Computed values

| crystal | space group | case | method | remark | result |
|---|---|---|---|---|---|
| MgHg4Se5 | I-4m2 | holes | r2SCAN + SOC | The undoped crystal's own electrons and holes change the coefficient by 10 μV/K or more up to 10¹⁹ per cm³ at 300 K, up to 10²⁰ at 600 K and up to 10²⁰ at 900 K, and the second set's often at heavier doping and lower temperature too. Those values, of which some even have their sign reversed, hang on the gap, and on giving electrons and holes the same relaxation time. r2SCAN can close a real gap. HSE06 gives these bands a gap of 0.32 eV | Seebeck coefficient at 300 K and a carrier concentration of 1e+18 cm⁻³ -54 μV K⁻¹; Seebeck coefficient at 300 K and a carrier concentration of 1e+19 cm⁻³ 157 μV K⁻¹; Seebeck coefficient at 300 K and a carrier concentration of 1e+20 cm⁻³ 130 μV K⁻¹; Seebeck coefficient at 300 K and a carrier concentration of 1e+21 cm⁻³ 43 μV K⁻¹ |
| tetragonal InGaSb2(001) [zincblende (100)]/tetragonal K2HgO2(001) junction | - | - | r2SCAN+rVV10 with HSE06 band edges | - | VBO (InGaSb2 − K2HgO2) 2.78 eV; CBO (InGaSb2 − K2HgO2) -0.39 eV |
| WC-type ZrSe | - | - | r2SCAN | - | RMS Fermi velocity vF,rms 3.31 10⁵ m/s; plasma frequency along the a axis 1.00 eV; ωp (E ∥ b) 1.00 eV; plasma frequency ωp along c 1.21 eV |
| cubic TiW(100) [bcc (100)] on a monoclinic TiS3(10-1) substrate | - | - | r2SCAN+rVV10 | - | minimum atom–atom distance between film and substrate 2.34 Å; interfacial dipole -0.86 eV |
| Ag5Zn2Al | Pbam | - | r2SCAN | - | CIELAB lightness L* 88; CIELAB a* (+ red, − green) 0.00; b* 1; CIELAB chroma 1 |
| orthorhombic Cs5PbS4 | Pmmn, #59 | - | r2SCAN+rVV10 | - | EFG tensor eigenvalue Vzz for Pb 5.44 ×10²¹ V/m²; asymmetry parameter of the electric field gradient at Pb 0.38 |
| orthorhombic Ca2MgAs2 | Cmc2_1, #36 | Nd-on-Ca substitution (Nd_Ca), 4a site at x = 0, y = 0.2, z = 0.34, growth conditions giving the lowest defect formation energy | r2SCAN+rVV10 with HSE06 band edges | - | midgap formation energy 0.28 eV |
| Zr4SiC2P | P-6m2 | - | r2SCAN | - | barycentre of the filled part of the P 3p band referenced to the Fermi energy -3.07 eV |
| monoclinic AgSi3As5 | P2_1/c, #14 | - | r2SCAN+rVV10 | - | density ρ 4.63 g/cc; energy relative to competing phases 56 meV per atom; E_coh 3.70 eV atom⁻¹; N(EF) 0.08 per eV per atom |
| CoSn0.25Pt0.75F6 | R-3, #148 | random-alloy phase | HSE06 | - | computed band gap 3.5 eV |
| ErAl3(BO3)4 | R32 | electrons | HSE06 | - | Seebeck coefficient at 900 K and a carrier concentration of 1e+18 cm⁻³ -770 μV K⁻¹; Seebeck coefficient at 900 K and a carrier concentration of 1e+19 cm⁻³ -572 μV K⁻¹; Seebeck coefficient at 900 K and a carrier concentration of 1e+20 cm⁻³ -373 μV K⁻¹; Seebeck coefficient at 900 K and a carrier concentration of 1e+21 cm⁻³ -173 μV K⁻¹ |
| tetragonal AgCuCdSiTe4 | I-4, #82 | (103) facet, terminated by Ag over Te, from the bulk band edges | HSE06 | - | surface ionization energy 5.2 eV |
| trigonal Y2ZrN3 | P-3m1, #164 | - | MACE-MPA-0 (machine-learned potential) | - | bulk modulus B 186 GPa |
| hexagonal calcium hexaaluminate | P6_3mc, #186 | - | r2SCAN | signs depend on the cell's orientation | Pockels tensor component r33 0.76 pm/V; Pockels tensor component r51 -0.62 pm/V; Pockels tensor component r13 -0.11 pm/V |
| tetragonal Pb2AcBr2F5 | P4/nmm, #129 | (113) facet | r2SCAN+rVV10 | - | surface energy 0.5 J/m2 |
| CuPdO2 | Pmmm | - | r2SCAN+U | - | E_f -0.7 eV atom⁻¹ |